DFT results

CrCuS4Zr (Imma); r2SCAN meta-GGA; hole effective mass along b: 0.77 m_e; mh* (∥ a): 0.78 m_e; hole effective mass along [001]: 0.88 m_e
TbCrTeO6 (P-31c); r²SCAN+U; effective mass of holes in the a–b plane: 4.2 m_e; hole effective mass along [001]: 6.0 m_e
Li3PbF7 (Cm); r2SCAN meta-GGA; hole effective mass at 10° from the normal to the ab plane: 2.0 m_e; hole effective mass along b: 4.9 m_e; m* of holes at 10° from the a-axis: 44 m_e
Sr2CuO2I2 (I4/mmm); r²SCAN+rVV10; effective mass of holes in the a–b plane: 0.44 m_e
Sr3TaP3O (Pnma); r²SCAN+rVV10; hole effective mass along [001]: 0.73 m_e; mh* (∥ a): 0.89 m_e; hole effective mass along b: 3.9 m_e
ZrH2I2Br2 (C2/m); r²SCAN+rVV10; hole eff. mass (2° from bc-plane normal): 2.5 m_e; hole effective mass along b: 3.2 m_e; mh at 2° to [001]: 5.3 m_e
C3H6N2O4 (P2_1/c); r²SCAN+rVV10; hole effective mass along b: 15 m_e; hole mass 14° off [10−1]: 21 m_e; hole mass 17° off [101]: 40 m_e
Mn5OF11 (P1); r²SCAN+U; effective hole mass at 32 degrees from the direction perpendicular to the a–c plane: 1.1 m_e; hole mass 14° off [1−1−1]: 3.5 m_e; hole mass 3° off [110]: 8.9 m_e
F3K2MnO4S (Pbcn); r²SCAN+U; hole effective mass along [001]: 2.4 m_e; hole effective mass along b: 35 m_e
La2MgO12Ra2Ti3 (R-3m); r2SCAN meta-GGA; effective mass of holes in the a–b plane: 1.9 m_e; hole effective mass along [001]: 2.8 m_e
vanadium(III) oxyfluoride (Pmn2_1); r²SCAN+U; hole effective mass along [001]: 1.3 m_e; mh* (∥ a): 2.1 m_e; hole effective mass along b: 6.4 m_e
Ca3O6Os (P2_1/c); r2SCAN meta-GGA; hole effective mass along b: 3.7 m_e; hole eff. mass (10° from bc-plane normal): 14 m_e; mh at 10° to [001]: 29 m_e
CeO8SrV2 (I-4m2); r2SCAN meta-GGA; effective mass of holes in the a–b plane: 3.3 m_e; hole effective mass along [001]: 6.0 m_e
CoF6Mg (R-3); r²SCAN+U; effective mass of holes in the a–b plane: 8.2 m_e; hole effective mass along [001]: 36 m_e
ulexite (NaCaB5O6(OH)6·5H2O); r²SCAN+rVV10; effective hole mass along a direction 2 degrees from the crystallographic b axis: 12 m_e
CaO3Sr2 (P-3m1); r2SCAN meta-GGA; effective mass of holes in the a–b plane: 1.5 m_e; hole effective mass along [001]: 1.6 m_e
Li3LaNp2S6 (C2/m); r2SCAN meta-GGA; hole effective mass along b: 7.5 m_e; m* of holes at 8° from the a-axis: 13 m_e; hole effective mass at 8° from the normal to the ab plane: 43 m_e
AsH2KZn2 (P2_1/m); r2SCAN meta-GGA; hole mass 3° off [101]: 0.83 m_e; hole effective mass along b: 1.9 m_e; hole mass 4° off [10−1]: 2.2 m_e
Sr3Fe2MoO9 (C2/m); r²SCAN+U; hole effective mass along b: 0.72 m_e; mh at 2° to [001]: 1.8 m_e; hole eff. mass (2° from bc-plane normal): 7.3 m_e
orthorhombic dicalcium silicide (Pnma); r2SCAN meta-GGA; mh* (∥ a): 0.23 m_e; hole effective mass along [001]: 1.8 m_e; hole effective mass along b: 2.0 m_e
F6KReTl (P-31c); r2SCAN meta-GGA; effective mass of holes in the a–b plane: 5.7 m_e; hole effective mass along [001]: 5.5 m_e
MgCd2(PO4)2 (P-1); r2SCAN meta-GGA; hole mass 4° off [1−11]: 2.6 m_e; hole mass 6° off [1−1−1]: 6.3 m_e; hole mass 17° off [110]: 13 m_e
Na3O6TlY2 (C2/m); r2SCAN meta-GGA; hole eff. mass (6° from bc-plane normal): 2.9 m_e; hole effective mass along b: 4.3 m_e; mh at 6° to [001]: 8.3 m_e
CdMgO2 (I-42d); r2SCAN meta-GGA; effective mass of holes in the a–b plane: 4.3 m_e; hole effective mass along [001]: 2.2 m_e